DFT results

r2SCAN run on byströmite (magnesium antimonate), (110) slab, 3 O termination above Mg2Sb4O6, from the bulk band edges finished: VBM depth below vacuum = 8.4 eV
SCAN+rVV10 run on Ta2V2C3 (#160) (remark: doubtful: it includes the strain energy of another functional's geometry) finished: formation energy from the elements = -0.5 eV/atom
r2SCAN run on MnPb4 (#229) finished: lowest zone-centre optic mode frequency (negative when imaginary) = -30.97 cm⁻¹
r2SCAN run on tetragonal MnCuAs (P4/nmm) finished: volume-specific absorption cross-section σ_abs/V of a small sphere in H₂O (400–700 nm) = 12 μm²/μm³, volume-specific absorption cross-section σ_abs/V of a small sphere in H₂O (700–1350 nm) = 3.3 μm²/μm³
PBEsol run on Pt2Ge2TeSe (#4) finished: formation energy from the elements = -0.5 eV/atom
r2SCAN run on TiPdSi (#62), (210) slab finished: E_vac − EF = 4.6 eV
r2SCAN+rVV10 run on CsInUTe3 (#11) finished: magnetic moment on the uranium atom = 2.46 μB
r2SCAN+rVV10 run on Sr3AlAs3 (#64), neutral vacancy on the strontium sublattice, Wyckoff site 8f, x = 0, y = 0.17, z = 0.15, Sr-rich chemical potential finished: formation energy of the unrelaxed defect = 5.27 eV, change in total magnetization = 0.0 μB
r2SCAN run on α-Al2O3 (R-3c), Hf on Al's site next to Zr on Al's site finished: lowest energy found at a separation of 3.85 Å relative to the nearest-neighbor pair (charge state +2) = 0.17 eV
r2SCAN+U run on FeP3O9 (P-1) finished: shortest P–O bond length = 1.46 Å, shortest Fe–O bond length = 1.92 Å
r2SCAN run on CaLa2O4 (Pnma), (001) surface, ending in O over O and Ca finished: out-of-plane displacement of outer oxygen atoms (positive away from the slab centre) = -0.32 Å
r2SCAN run on LiPtCd2 (#225) finished: 5d-projected local density of states at the Fermi level per eV per platinum atom = 0.21, 4d-projected local density of states at the Fermi level per eV per cadmium atom = 0.007
r2SCAN+rVV10 run on Ac2NpN2Te2 (#12) finished: ratio of bulk modulus to shear modulus = 1.83, longitudinal speed of sound = 3.59 km s⁻¹, vt = 2.02 km s⁻¹, mean sound velocity vm = 2.24 km s⁻¹, Debye temperature θD = 225 K, minimal lattice thermal conductivity (k_min) = 0.48 W/(m K)
r2SCAN+rVV10 run on P6422 TaSi2(10-10) on F-43m ZnSe(110) (remark: this method failed a lab check: work of separation) finished: ideal work of separation (W_sep) = 1.33 J/m2
r2SCAN+rVV10 and r2SCAN run on tetragonal bismuthyl iodide (#129) finished: strongest infrared line wavenumber = 246 cm⁻¹, intensity of the strongest IR band = 1866 km/mol, sum of infrared (IR) band intensities = 2630 km/mol, highest infrared-active longitudinal optical mode frequency = 497 cm⁻¹
r2SCAN+U run on o-LuFeO3, temp. 300 K finished: phononic part of the thermal conductivity = 4.7 W/(m K), isotopically pure lattice thermal conductivity = 4.7 W/(m K), κL at 100 nm grain size = 3.2 W/(m K), phonon thermal diffusivity = 1.6 mm²/s, heat capacity at constant volume (Cv) = 2.99 MJ/(m³ K), heat-capacity-weighted relative anharmonic linewidth (% of phonon frequency) = 2.7
r2SCAN+rVV10 run on ErW(CN)8·4H2O (#129) (remark: 4f levels left out) finished: monolayer electron affinity χ = 5.73 eV, monolayer thickness excluding van der Waals radii = 7.10 Å, strain ε of the layer when freed from the bulk = -4.0 %, interlayer distance in the bulk crystal = 7.67 Å, shortest distance between atoms in adjacent layers = 1.83 Å
r2SCAN run on RuAl4 (P-421c) finished: atomic volume = 16 A^3/atom
r2SCAN+U+rVV10 run on MgNi3F8 (#166), temp. 300 K finished: intragranular κ_lat along the a axis (grain size 100 nm) = 13 W/(m K), lattice thermal conductivity along the b axis within a single 100 nm grain = 13 W/(m K), grain-interior phonon thermal conductivity parallel to c at 100 nm grain size = 2.7 W/(m K)
r2SCAN run on HfSe (#194) finished: interband contribution to ε2 at 3 eV = 12, interband contribution to ε2 at 5 eV = 8.5
r2SCAN run on CaLa2Zn4Si4 (#71) finished: 3d-projected local density of states at the Fermi level per eV per calcium atom = 0.42, 5d-projected local density of states at the Fermi level per eV per lanthanum atom = 1.14, 4f-projected local density of states at the Fermi level per eV per lanthanum atom = 0.071, 3d-projected local density of states at the Fermi level per eV per zinc atom = 0.013, 3p-projected local density of states at the Fermi level per eV per silicon atom = 0.19
r2SCAN run on Sc8P3Te4Se (#166) finished: phosphorus electric field gradient (Vzz) = 0.16 ×10²¹ V/m², EFG asymmetry (P) = 0.69, selenium electric field gradient (Vzz) = -1.72 ×10²¹ V/m², EFG asymmetry (Se) = 0.00
HSE06 run on C15H14BrNO4 (#1) finished: calculated electronic band gap = 5.6 eV
r2SCAN run on Rb2MoO3(SeO3) (#62), temp. 300 K finished: lattice thermal conductivity along the b axis within a single 100 nm grain = 0.60 W/(m K), grain-interior phonon thermal conductivity parallel to c at 100 nm grain size = 0.47 W/(m K)